tetragonal Hf2Pd3Ag in P4mm was studied in PBEsol, where its unit cell volume equals 100.6 Å³ and its number of atoms in the cell equals 6.
Within PBE, orthorhombic Pt3Zn3TlSn in Amm2 is found to have a cell volume of 284.3 Å³ and a number of atoms in the cell of 16.
Within PBE, B2 ZrRu in Pm-3m is found to have a cell volume V of 34.93 Å³ and a number of formula units Z of 1.
AgInGa4Te3SSe4 in Cm was studied in r²SCAN+D4, where its cell volume V (28 atoms) equals 761.8 Å³.
Within PET-MAD-S 1.6 (machine-learned potential), WS3 in P4/nmm is found to have a volume of the conventional unit cell of 226.2 Å³ and a number of atoms in the cell of 8.
ScMoGa2 in Pmm2 was studied in PET-OMAD-S (machine-learned potential), where its unit cell volume (4 atoms) equals 66.41 Å³.
Within HSE06, rhombohedral ordered OsSi0.25Ge0.75 in R3 is found to have a cell volume (hexagonal axes, 24 atoms) of 343.1 Å³.
KYPt2As2 in Pmm2 was studied in PET-MAD-S 1.6 (machine-learned potential), where its unit cell volume equals 131.7 Å³ and its number of formula units Z equals 1.
Mn3Fe2 in R-3m was studied in r²SCAN, where its cell volume V (hexagonal axes, 15 atoms) equals 202.7 Å³ and its volume per atom equals 13.51 Å³.
Within LDA, InGaBi2 in P-4m2 is found to have a unit cell volume of 107.6 Å³, a number of formula units Z of 1 and a volume per atom of 26.89 Å³.
TiMo2 in P-3m1 was studied in r²SCAN, where its unit cell volume equals 47.14 Å³ and its number of formula units Z equals 1.
C14H14N4O6 in P-1 was studied in PET-MAD-S 1.6+D3(BJ) (machine-learned potential), where its unit cell volume equals 331.7 Å³ and its number of atoms in the cell equals 38.
Ba2PdH4 in I4/mmm was studied in LDA, where its volume of the conventional unit cell equals 228.7 Å³ and its number of formula units Z equals 2.
rhombohedral YTl2InCl6 in R3 was studied in mBEEF, where its volume of the conventional unit cell (hexagonal axes) equals 1056 Å³ and its number of atoms in the cell equals 30.
cubic LuNi in Pm-3m was studied in r²SCAN, where its unit cell volume equals 35.06 Å³ and its number of atoms in the cell equals 2.
cubic NaCaPdH6 in F-43m was studied in r²SCAN, where its unit-cell volume equals 367.2 Å³ and its number of formula units Z equals 4.
orthorhombic Co3Pd in Imm2 was studied in SevenNet-l3i5 (machine-learned potential), where its cell volume V equals 98.45 Å³ and its number of atoms in the cell equals 8.
Within r²SCAN+rVV10+SOC, rhombohedral PbCdSeTe in R3m is found to have a cell volume V (hexagonal axes, Z = 3) of 420.5 Å³.
Within HSE06, trigonal K2TiN2 in P-3m1 is found to have a unit-cell volume of 92.34 Å³ and a number of formula units Z of 1.
Ba3Ta2O8 in R-3m was studied in PBE, where its unit cell volume (hexagonal axes, Z = 3) equals 704.2 Å³.
Within vdW-DF, monoclinic SrSnSe2 in Cm is found to have a cell volume V of 257.8 Å³, a number of atoms in the cell of 8 and a volume per atom of 32.23 Å³.
tetragonal Nb4Al in I4/mmm was studied in r²SCAN, where its cell volume V (Z = 2) equals 175.1 Å³.
tetragonal Mg2PdPt in I4/mmm was studied in r²SCAN, where its volume of the conventional unit cell equals 124.3 Å³ and its number of atoms in the cell equals 8.
monoclinic WFe2B3 in C2/m was studied in PBE, where its conventional cell volume equals 216.4 Å³ and its number of formula units Z equals 4.